DFT results

crystal; space group; case; method; isomer shift δ at the Gd site referred to a source embedded in SmPd₃ [mm/s]; eQV_zz(Gd) [mm/s]; electric field gradient V_zz at Gd [×10²¹ V/m²]; Gd-site field-gradient asymmetry parameter
GdInCl6; C2; 155Gd Mössbauer spectrum; r2SCAN+rVV10; 0.51; 2.47; 5.60; 0.29
Gd₂InGe₂; #127; 155Gd Mössbauer spectrum; r2SCAN; 0.56; 4.42; 10.0; 0.46
RbGdO₂; #166; 155Gd Mössbauer spectrum; r2SCAN; 0.51; 8.34; 18.9; 0.00
C₁₂H₃₄Gd₂N₂O₂₆P₄; #2; 155Gd Mössbauer spectrum; r2SCAN+rVV10; 0.58; 4.74; 10.8; 0.45
BaGd₂NiO₅; #71; 155Gd Mössbauer spectrum; r2SCAN; 0.51; -6.04; -13.7; 0.45